Calculated properties

1. CaV3O5 (Cmcm): r2SCAN+rVV10 G 89 GPa, modulus of elasticity in tension 229 GPa
2. ScHf5Si4 (P4/m): r2SCAN meta-GGA G 101 GPa, modulus of elasticity in tension 244 GPa, Poisson ratio 0.21, theoretical density 9.64 g/cm^3, bulk modulus 140 GPa, universal anisotropic index 0.29
3. Au1 Ga2 Nb1 (P4/mmm): r2SCAN meta-GGA dNN(Au–Ga) 2.80 angstrom, dNN(Nb–Ga) 2.80 angstrom
4. Bi2 Ge2 Pd1 Pt7 (I4/mmm): r2SCAN meta-GGA total DOS at the Fermi energy calculated with SOC 0.55 per eV per atom
5. CrRh4Ge2 (R-3m): r2SCAN meta-GGA density of electronic states at εF 0.28 per eV per atom
6. C4H6AgN3O3S (P-1), valence-band holes: HSE06 with spin–orbit coupling (remark: The holes are so heavy that they may hop rather than move in bands, which the calculation assumes) 300 K Seebeck coefficient when doped to 1e+18 carriers per cubic centimeter 765 uV/K, 300 K Seebeck coefficient when doped to 1e+19 carriers per cubic centimeter 567 uV/K, 300 K Seebeck coefficient when doped to 1e+20 carriers per cubic centimeter 368 uV/K, 300 K Seebeck coefficient when doped to 1e+21 carriers per cubic centimeter 169 uV/K
7. I-4 ZnAl2Se4(100) on Pbcn CaNb2O6(100): r2SCAN+rVV10 work of separation 0.24 J/m2, minimum atom–atom distance between film and substrate 3.16 angstrom, interface dipole potential 0.68 eV
8. O9 Sc2 Se3 (P63/m), N-on-O substitution, site 6h at 0.13 0.51 0.25, in the growth that favours it most: r2SCAN with HSE06 band edges E_form (EF at midgap) 3.91 eV
9. Ti2Nb4Ni9 (C2/m): HSE12s calculated band gap 0.00 eV
10. orthorhombic Cu2GeSe3, Li-on-Ge substitution, 1 in 5: HSE06 hybrid DFT ΔE_sub 0.13 eV
11. ordered CaSn0.75Ge0.25N2 (R-3m): r2SCAN meta-GGA specific isochoric heat capacity cv at T = 298 K 0.451 J g⁻¹ K⁻¹
12. Sc3Mg2Ru (Cmmm): r2SCAN meta-GGA density of electronic states at εF 0.38 per eV per atom
13. Nb1 O3 Tl1 (R-3): r2SCAN+rVV10 calculated lowest direct bandgap 3.11 eV, bandgap calculated with spin–orbit coupling (SOC) 2.44 eV
14. R-3m PtCoO2(01-12) on F-43m BN(110): r2SCAN+rVV10 minimum atom–atom distance between film and substrate 1.44 angstrom, interface dipole potential -0.63 eV
15. Br6 Hg1 Ti2 (C2/m): HSE06 hybrid DFT calculated band gap 1.89 eV
16. Al1 Cu1 Ga1 Mg3 Y3 (P-6): r2SCAN meta-GGA Ga quadrupolar coupling constant CQ (absolute value) 25.3 MHz, position of the highest-frequency peak in the gallium NQR spectrum 12.7 MHz, Vzz(Al) -0.75 ×10²¹ V/m², EFG asymmetry parameter η at the Al site 0.00, Al quadrupolar coupling constant CQ (absolute value) 2.67 MHz, position of the highest-frequency peak in the aluminum NQR spectrum 0.802 MHz
17. As1 Au1 K2 S4 (P21/m): HSE06 hybrid DFT electronic contribution to the dielectric constant 4.34, index of refraction 2.08, linear birefringence 0.214, below-gap reflectance 0.123, electronic polarizability 26.3 Å³ per formula unit
18. ordered In1.25Ga0.25Al0.5O3 (P1), +3% biaxial strain in the (100) plane: r2SCAN meta-GGA (remark: doubtful: the result may have an error that comes from the set-up or the analysis) largest O–ligand distance in the first coordination shell 2.379 angstrom
19. Cs2 O5 Ti2 (C2/m): r2SCAN meta-GGA static εr 11.2
20. Ag1 Bi1 Rb2 (Cmcm): r2SCAN meta-GGA (remark: doubtful) hole conductivity effective mass (directional harmonic mean) 2.266 m_e
21. ordered Cs0.25Na0.75PbBr3 (Im-3): r2SCAN+rVV10 Vzz(Cs) 0.00 ×10²¹ V/m², Vzz(Na) 1.50 ×10²¹ V/m², EFG asymmetry parameter η at the Na site 0.15, Na quadrupolar coupling constant CQ (absolute value) 3.77 MHz, position of the highest-frequency peak in the sodium NQR spectrum 1.89 MHz, Vzz(Pb) 0.151 ×10²¹ V/m²
22. C12H12NaO12Yb (C2221): r2SCAN+rVV10 dNN(H–O) 0.97 angstrom, dNN(H–C) 1.08 angstrom, dNN(C–O) 1.25 angstrom, distance between nearest carbon atoms 1.38 angstrom, dNN(Yb–O) 2.25 angstrom, dNN(Na–O) 2.31 angstrom
23. stannite-type Cu2ZnSiS4: HSE06 hybrid DFT modulus of elasticity in tension 95 GPa, G 36 GPa, incompressibility 80 GPa
24. film of cubic MgSe2 (100) on tetragonal Bi2O2Se (101): r2SCAN+rVV10 with HSE06 band edges valence band offset ΔEv (positive if lower in Bi2O2Se) -1.06 eV
25. Ag4 Au3 Zn1 (Immm): r2SCAN meta-GGA unscreened plasma energy of the conduction electrons 8.34 eV, minimum unscreened plasma energy over polarizations 7.89 eV, plasmonic FOM (−Re ε/Im ε) at 633 nm 6.2, opaque-surface solar absorptance α_sol 13 %, luminous transmittance T_lum for a 10 nm thin film 54 %, width of the energy range where the principal components of Re ε differ in sign 0.00 eV
26. S1 Sb1 Sc2 (Pnma), (210) face: r2SCAN meta-GGA E_vac − EF 3.55 eV
27. Co1 Si1 Zr2 (P21/m): r2SCAN meta-GGA calculated band gap 0.00 eV
28. Ca1 F8 Li1 U1 (I-4), at 300 K: r2SCAN+U third- to second-order force ratio F3/F2 in percent at classical thermal displacements 20, 100 × τ_4ph⁻¹/τ_total⁻¹ for heat-carrying modes 14, wave-like tunneling share of κL in percent 23
29. Ba1 Ga1 H1 Sn1 (P3m1), at 300 K: r2SCAN meta-GGA phonon frequency below which 50% of the heat is carried for a grain size of 100 nm 64 cm⁻¹, phonon frequency below which 90% of the heat is carried for a grain size of 100 nm 99 cm⁻¹
30. Al2 Rh1 Zr1 (P4/mmm), Sn-on-Al substitution, 1 in 16: r2SCAN+SOC ΔE_sub 0.91 eV
31. Ag2 Au1 Hf3 Zn6 (Immm): GGA-PBEsol density of states within about 0.4 eV of the Fermi energy 0.416 states/eV per atom, Voigt–Reuss–Hill shear modulus 37.73 GPa, modulus of elasticity (Hill average) 103.0 GPa, maximum phonon frequency at Γ (simulation cell) 205.1 cm⁻¹, mixing enthalpy with respect to Fm-3m HfAgZn2 and Fm-3m HfAuZn2 -0.893 meV atom⁻¹, Poisson's ratio νH in the Hill approximation 0.366
32. Na2 O9 Ti4 (P-3c1): r2SCAN meta-GGA atomic volume 11.4 Å3/atom